Computed values

compound; space group; system; theory; remark; result; experimental value
Sc2SbTe; R-3m; -; hybrid DFT (HSE06); -; "electronic DOS in a window of about ±0.2 eV centered on the Fermi energy 0.417 states/eV per atom; mean Fermi velocity ⟨v_F⟩ 5.891 10⁵ m/s; G_Hill 40.69 GPa; VRH Young's modulus 102.0 GPa; elastic constant C11 121.4 GPa; elastic constant C12 37.97 GPa"; -
VCu2; I4/mmm; (101) surface plane, 9.8 Å thick; hybrid DFT (HSE06); -; electronic DOS in a window of about ±0.2 eV centered on the Fermi energy 0.558 states/eV per atom; -
BaIn; Cmcm; -; mTASK; -; electronic DOS in a window of about ±0.2 eV centered on the Fermi energy 0.183 states/eV per atom; -
In3PSb2; P3m1; -; hybrid DFT (HSE06); -; electronic DOS in a window of about ±0.2 eV centered on the Fermi energy 0.022 states/eV per atom; -
Cu; Fm-3m; -; HISS; -; "electronic DOS in a window of about ±0.2 eV centered on the Fermi energy 0.209 states/eV per atom; mean Fermi velocity ⟨v_F⟩ 15.56 10⁵ m/s"; -
Ta2W3; I4/mmm; -; DFT (r2SCAN); -; "electronic DOS in a window of about ±0.2 eV centered on the Fermi energy 0.501 states/eV per atom; G_Hill 106.6 GPa; VRH Young's modulus 282.7 GPa; elastic constant C11 450.8 GPa; elastic constant C12 178.2 GPa; elastic constant C13 186.0 GPa"; Ta0.4W0.6 (alloy, Im-3m): Young's modulus = 290 GPa (polycrystal, powder metallurgy, read from smoothed curve)
Fe5Ir; Cmmm; (100) surface plane, 4.0 Å thick; hybrid DFT (HSE06); -; "electronic DOS in a window of about ±0.2 eV centered on the Fermi energy 0.447 states/eV per atom; spin polarisation near the Fermi level -45.17 %; highest spin moment of any atom 3.183 μ_B"; -
Fe4Pd3Ni; I4/mmm; (001) in-plane biaxial strain of +1.6%; vdW-DF-cx; -; "electronic DOS in a window of about ±0.2 eV centered on the Fermi energy 0.688 states/eV per atom; spin polarisation near the Fermi level -63.12 %; highest spin moment of any atom 2.815 μ_B"; -
V2MoTe6; C2/m; uniaxially strained by -0.75% along [010]; HISS; doubtful; electronic DOS in a window of about ±0.2 eV centered on the Fermi energy 0.191 states/eV per atom; -
HfRhPt; Imm2; -; r²SCAN+SOC; -; "electronic DOS in a window of about ±0.2 eV centered on the Fermi energy 0.892 states/eV per atom; mean Fermi velocity ⟨v_F⟩ 2.918 10⁵ m/s"; -
Hg2SnGeSb3P; P1; -; DFT (PBEsol); -; electronic DOS in a window of about ±0.2 eV centered on the Fermi energy 0.056 states/eV per atom; -
Ag7Cu; Fm-3m; -; DFT (LDA); -; electronic DOS in a window of about ±0.2 eV centered on the Fermi energy 0.275 states/eV per atom; -
TaCr2Mn; F-43m; -; LAK; -; "electronic DOS in a window of about ±0.2 eV centered on the Fermi energy 0.413 states/eV per atom; mean Fermi velocity ⟨v_F⟩ 2.677 10⁵ m/s"; -
Hf2WN3; Immm; at the lattice parameters of Hf2CrN3; DFT (r2SCAN); -; electronic DOS in a window of about ±0.2 eV centered on the Fermi energy 0.307 states/eV per atom; -
Ni2AgSn; Amm2; -; hybrid DFT (HSE06); -; electronic DOS in a window of about ±0.2 eV centered on the Fermi energy 0.337 states/eV per atom; -
NbCu2; I4/mmm; on the lattice of MoCu2; SG4; -; "electronic DOS in a window of about ±0.2 eV centered on the Fermi energy 0.604 states/eV per atom; mean Fermi velocity ⟨v_F⟩ 6.156 10⁵ m/s; G_Hill 71.87 GPa; VRH Young's modulus 194.6 GPa; elastic constant C11 345.9 GPa; elastic constant C12 148.1 GPa"; -
CdPtSn; F-43m; -; WC; -; "electronic DOS in a window of about ±0.2 eV centered on the Fermi energy 0.405 states/eV per atom; mean Fermi velocity ⟨v_F⟩ 10.41 10⁵ m/s"; -
MnSnSe4; C2/m; sheet, 1 layer; r²SCAN+rVV10; doubtful: the average over energy may be far from the value at the Fermi level itself, and can even change the other way; "electronic DOS in a window of about ±0.2 eV centered on the Fermi energy 0.131 states/eV per atom; spin polarisation near the Fermi level 22.42 %"; -
Nb2RuAl3; P63/mmc; (10-10) surface plane, 13.4 Å thick; hybrid DFT (HSE06); -; electronic DOS in a window of about ±0.2 eV centered on the Fermi energy 0.501 states/eV per atom; -
YLuAl6; P-6m2; -; DFT (LDA); doubtful; electronic DOS in a window of about ±0.2 eV centered on the Fermi energy 0.334 states/eV per atom; -
VMn2Ge; P4/mmm; +2.4% (100) biaxial strain, out-of-plane dimension fixed; DFT (LDA); -; "electronic DOS in a window of about ±0.2 eV centered on the Fermi energy 0.850 states/eV per atom; mean Fermi velocity ⟨v_F⟩ 2.175 10⁵ m/s; spin polarisation near the Fermi level -63.89 %; highest spin moment of any atom 0.637 μ_B"; -
Al5N2P2Sb; R3m; -; HSE12s; doubtful; electronic DOS in a window of about ±0.2 eV centered on the Fermi energy 0.165 states/eV per atom; -
Ba2Sb; I4/mmm; uniaxially strained by -0.5% along [110]; rMGGAC; doubtful; electronic DOS in a window of about ±0.2 eV centered on the Fermi energy 0.398 states/eV per atom; -
CaRuGa2; Pnma; (100) surface plane, 7.3 Å thick; r²SCAN+SOC; -; electronic DOS in a window of about ±0.2 eV centered on the Fermi energy 0.482 states/eV per atom; -